- Y2Ni3TlGe4 [P-4m2]: HSE12 unit cell volume (10 atoms) 171.9 Å³
- ScVHg [I4mm]: PBEsol (remark: not the ground state) unit cell volume 109.5 Å³, number of formula units Z 2, volume per atom 18.25 Å³
- CaCd$_{2}$AsBi [P3m1]: PET-OMAD-S (machine-learned potential) unit cell volume 132.7 Å³, number of formula units Z 1
- TaTiVSi$_{3}$ [Imm2]: PBEsol unit cell volume (Z = 2) 187.1 Å³
- SnCl$_{3}$Br [Pmn2$_{1}$]: r2SCAN+D3(BJ) (remark: doubtful: two programs disagree under rev-vdW-DF2) unit cell volume (10 atoms) 324.4 Å³
- ScBiO3 [P21/c]: HSE06 unit cell volume (20 atoms) 281.6 Å³
- InIr$_{2}$Y$_{2}$ [Immm]: HISS unit cell volume 212.3 Å³, number of atoms in the cell 10
- Er4Cu(PO3)(C2O4)2(HPO3)3·8H2O [P1]: r2SCAN unit cell volume 606.0 Å³, number of atoms in the cell 60
- AgScKFrCl$_{6}$ [F$\bar{4}$3m]: r2SCAN unit cell volume 1132 Å³, number of formula units Z 4, volume per atom 28.31 Å³
- Se$_{2}$S [C2]: HSE06+D3 (remark: doubtful: it relaxed to a cell whose proportions differ from the given one's by over 8%) unit cell volume 175.9 Å³, number of atoms in the cell 6, volume per atom 29.32 Å³
- ordered Ga$_{0.25}$Al$_{0.75}$N [R3m]: vdW-DF3-opt1 unit cell volume (hexagonal axes, 24 atoms) 259.6 Å³
- Bi$_{2}$BeKCs$_{3}$ [R3m]: HSE06 unit cell volume (hexagonal axes) 1065 Å³, number of atoms in the cell 21
- Lu3Ge2Si2 [Immm]: r2SCAN unit cell volume 275.1 Å³, number of atoms in the cell 14, volume per atom 19.65 Å³
- MoHfS$_{4}$ [Cm]: PBE+D3(BJ) unit cell volume 225.1 Å³, number of formula units Z 2
- CoRbF$_{4}$ [P4/mbm]: r2SCAN unit cell volume (Z = 2) 180.1 Å³
- LiSc2NbO6 [P21/c]: PBEsol unit cell volume (20 atoms) 217.1 Å³, volume per atom 10.85 Å³
- Au2CdSiSeTe3 [Cm]: BEEF-vdW unit cell volume (Z = 2) 493.6 Å³
- Al$_{6}$PAs$_{5}$ [R3]: GFN1-xTB (tight binding) unit cell volume (hexagonal axes, 36 atoms) 776.7 Å³
- Hf$_{2}$AgCuK$_{2}$S$_{6}$ [Amm2]: rev-vdW-DF2 unit cell volume (Z = 2) 517.5 Å³
- Ru$_{2}$ThSiC [Cmcm]: r2SCAN unit cell volume (Z = 4) 316.0 Å³
- V$_{3}$TiMg$_{4}$P$_{16}$O$_{48}$ [P$\bar{1}$]: r2SCAN+U unit cell volume 874.1 Å³, number of formula units Z 1
- GaCoTh [P$\bar{6}$2m]: r2SCAN unit cell volume (Z = 3) 166.8 Å³
- Al3SbAs2O12 [C2]: PBE unit cell volume (Z = 2) 545.8 Å³
- TiZrHfSe$_{6}$ [P312]: BEEF-vdW unit cell volume 239.3 Å³, number of formula units Z 1, volume per atom 26.59 Å³